r2SCAN meta-GGA run on AlAg3Pd4 (space group #139) finished: mean Bader charge (Pd) = -0.48 e, mean Bader charge (Ag) = 0.06 e, mean Bader charge (Al) = 1.72 e
r2SCAN meta-GGA run on In4MgSr (space group #71) finished: unscreened plasma energy of free electrons = 4.72 eV, least unscreened plasma energy over polarisations = 4.03 eV, lowest plasmon = 11.08 eV, plasmonic quality −ε1/ε2 at 633 nm = 0.44, sunlight absorbed by an opaque piece = 34 %, daylight through a 10 nm film = 15 %